We ran r2SCAN+rVV10 on CsPb2GaCl8 in P-1 and found that its electric field gradient V_zz at Ga is 2.24 ×10²¹ V/m², its asymmetry parameter η of the Ga EFG tensor is 0.13, its size of the Ga NMR quadrupolar coupling C_Q is 9.28 MHz and its highest-frequency Ga NQR line is 4.65 MHz.